Simulation summary

[r2SCAN+rVV10] amorphous Si58Mg21P21 oxide (remark: a learned potential made the glass): phonon contribution to the entropy at 300 K = 1.77 k_B per atom, ZPVE = 101 meV per atom
[r²SCAN] amorphous Fe0.57Co0.3Ta0.13 (remark: a learned potential made the glass; some cells are partly ordered): phonon contribution to the entropy at 300 K = 3.72 k_B per atom, ZPVE = 34.9 meV per atom
[r2SCAN+rVV10] amorphous silicon-hydrogen (76 at.% Si and 24 at.% H, 2.041 g/cc) (remark: a learned potential made the glass): phonon contribution to the entropy at 300 K = 2.08 k_B per atom, ZPVE = 94.3 meV per atom
[r2SCAN+rVV10] amorphous Ta52Hf48 oxide (remark: a learned potential made the glass): phonon contribution to the entropy at 300 K = 2.45 k_B per atom, ZPVE = 70.1 meV per atom